DFT results

| Crystal | Space group | Case | Functional | Resistivity's change with a tenth of the assumed scattering rate [%] | Paramagnet's power factor at 600 K by DMFT [μW/(cm K²)] | Paramagnet's electronic thermal conductivity at 600 K by DMFT [W/(m K)] |
|---|---|---|---|---|---|---|
| trigonal Fe₂Co₃Si | P3̄m1 | double counting: fixed, bands: r2scan, kelvin: 600 | r2SCAN+DMFT at 600 K with a fixed double counting | 8 | 3.5 | 9.6 |